Simulation summary

Compound & Symmetry & Functional & Result \\
\hline
AlGa3N4 & P3m1 & r²SCAN & cell volume V 89.06 Å³; number of atoms in the cell 8 \\
Cd₂PAt & I4̄2d & SCAN & cell volume V 524.9 Å³; number of atoms in the cell 16 \\
CrSO₆ & P4/mmm & r²SCAN & conventional cell volume (Z = 1) 85.98 Å³ \\
Li6Ti2B6F5 & R-3m & PBE & conventional cell volume (hexagonal axes) 505.6 Å³; number of formula units Z 3 \\
silicon carbide & R3m & PBEsol & unit-cell volume (hexagonal axes) 251.7 Å³; number of atoms in the cell 24; volume per atom 10.49 Å³ \\
WNb₃ & P4/mmm & PW91 & unit cell volume 70.65 Å³; number of formula units Z 1 \\
PdSnGe & P3m1 & r²SCAN & cell volume (Z = 6) 383.2 Å³ \\
Hg₅SeTe₄ & R3m & MACE-MPA-0 (machine-learned potential) & unit cell volume (hexagonal axes) 1076 Å³; number of atoms in the cell 30 \\
cuprous nitride & Pm3̄m & r2SCAN-L & cell volume (4 atoms) 55.63 Å³ \\
caesium selenide & Fdd2 & r²SCAN & volume of the unit cell (Z = 8) 1158 Å³ \\
RuPtNi2Al2 & P4mm & r²SCAN & cell volume (Z = 1) 75.71 Å³ \\
V₂W₁₀N₁₃ & P4/mbm & r²SCAN & cell volume V 551.0 Å³; number of atoms in the cell 50 \\
Co₇Pt₆ & R3̄m & r²SCAN & conventional cell volume (hexagonal axes, 39 atoms) 509.3 Å³; volume per atom 13.06 Å³ \\
SeIBr & Pna2₁ & r2SCAN+D4 & unit cell volume (Z = 4) 442.2 Å³ \\
BeHg₄S₅ & R3m & r²SCAN & unit cell volume (hexagonal axes) 709.1 Å³; number of atoms in the cell 30 \\
In3AlN4 & Cm & GFN1-xTB (tight binding) & volume of the unit cell 513.1 Å³; number of formula units Z 4 \\
Th₂BiN₂ & I4/mmm & r²SCAN & cell volume V (10 atoms) 234.3 Å³ \\
CaYbIn₄ & P6̄m2 & r²SCAN & unit cell volume (Z = 1) 159.7 Å³ \\
YPtGa₄ & Cmcm & PBEsol & volume of the unit cell 427.3 Å³; number of formula units Z 4 \\
SrBi2W4O16 & C2/c & r2SCAN+rVV10 & unit cell volume (Z = 4) 1236 Å³ \\
HfTaCu & P4/nmm & HSE12 & unit cell volume (Z = 2) 104.7 Å³ \\
Mg2BeSi3N6 & Cc & r²SCAN & volume of the unit cell (Z = 4) 469.0 Å³ \\
Y₂InGaO₆ & P6̄m2 & PET-OMat-S (machine-learned potential) & volume of the conventional unit cell 136.5 Å³; number of atoms in the cell 10 \\
rammelsbergite (NiAs2) & Pnnm & LDA & unit-cell volume 94.10 Å³; number of formula units Z 2 \\
HfZr₂Zn₃Al₆ & C2/m & PET-MAD-S 1.6 (machine-learned potential) & unit cell volume (Z = 2) 396.6 Å³ \\
TaW3Mo4 & P2/m & r²SCAN & unit cell volume 127.9 Å³; number of formula units Z 1 \\
AgGaS2 & P3m1 & SCAN+rVV10 & volume of the conventional unit cell (4 atoms) 74.02 Å³; volume per atom 18.51 Å³ \\
MoSn₂ & I4/mcm & PBEsol & volume of the unit cell (12 atoms) 243.9 Å³ \\
Sr₃Sc₂O₅Br₂ & I4/mmm & HSE06+D3 & unit cell volume 404.9 Å³; number of formula units Z 2; volume per atom 16.87 Å³ \\
TiMoSi2 & Pmn21 & r²SCAN & unit cell volume 115.2 Å³; number of formula units Z 2 \\
lanthanum scandate & I4/mcm & vdW-DF & volume of the conventional unit cell 277.1 Å³; number of formula units Z 4 \\
MgIn₂ & P6̄2m & PET-OMAD-S (machine-learned potential) & cell volume V (6 atoms) 143.1 Å³; volume per atom 23.86 Å³ \\